Computed values

BaAuNiF6 (space group C2) was studied in HSE06 hybrid DFT (remark: doubtful: the cells may be in different spin or electronic states, so their differences needn't come from the stated change; another spin order may be lower), where its magnetic moment equals 1.00 μB per formula unit.
Within r2SCAN+rVV10, trigonal GaSeBr (space group P3m1) is found to have a magnetic moment of 0.00 μB per formula unit.